Calculated properties

Task: estimate the r2SCAN result for monoclinic B2 Ba2 O5 (space group P21/c, monoclinic).
Answer: unit cell volume 571.0 Å³ and number of atoms in the cell 36